DFT results

When orthorhombic Sc4NSe3 (Cmmm) is calculated with HSE06, the unit cell volume (16 atoms) is 286.4 Å³.
When hexagonal MnRhGe (P-62m) is calculated with SevenNet-l3i5 (machine-learned potential), the volume of the unit cell is 134.6 Å³ and the number of atoms in the cell is 9.